Calculated properties

hexagonal trititanium aluminide (space group P63/mmc, no. 194)
functional: r2SCAN meta-GGA
unit cell volume: 132.5 Å³
number of formula units Z: 2

trigonal Cs3RbWSeO6 (space group P3, no. 143)
functional: DFT-LDA
conventional cell volume (Z = 1): 279.2 Å³

hexagonal La2O3 (space group P-3m1)
functional: r2SCAN+rVV10
conventional cell volume (5 atoms): 81.20 Å³

monoclinic Cu2SiTe2S (space group Cm, no. 8)
functional: WC
conventional cell volume: 274.8 Å³
number of atoms in the cell: 12

monoclinic ErScNi (space group Pm, no. 6)
functional: r2SCAN meta-GGA
unit cell volume: 244.3 Å³
number of atoms in the cell: 12

MgGa2As2O7 (space group R32)
functional: r2SCAN meta-GGA
volume of the conventional unit cell (hexagonal axes, Z = 3): 490.9 Å³
volume per atom: 13.64 Å³

orthorhombic Rb3Mn2Br4Cl3 (space group Immm, no. 71)
functional: r2SCAN+U+rVV10
conventional cell volume: 721.0 Å³
number of formula units Z: 2
volume per atom: 30.04 Å³

Hf3GaC (space group Cmcm)
functional: DFT (PBEsol)
unit cell volume (Z = 4): 332.3 Å³

cubic dimercury difluoride (space group F-43m, no. 216)
functional: rev-vdW-DF2
volume of the unit cell: 177.4 Å³
number of atoms in the cell: 8

GeO2 (space group I41/amd)
functional: DFT (PBE)
unit cell volume (12 atoms): 128.8 Å³
volume per atom: 10.73 Å³

MnGe2I6 (space group P-31m)
functional: r2SCAN+U+rVV10
unit cell volume: 315.4 Å³
number of formula units Z: 1
volume per atom: 35.05 Å³

orthorhombic TiW (space group Cmme, no. 67)
functional: r2SCAN meta-GGA
cell volume V (8 atoms): 131.4 Å³
volume per atom: 16.43 Å³